Y-Zn-In compound Y3Zn4In2 (C2/m) by r²SCAN → elastic constant (C46) -2.0 GPa
rhodium zirconium silicide (Rh2ZrSi) (Cmcm) by r²SCAN → elastic constant (C11) 248 GPa, elastic constant (C12) 183 GPa, elastic constant (C13) 195 GPa, elastic constant (C22) 324 GPa, elastic constant (C23) 99.8 GPa, elastic constant (C33) 372 GPa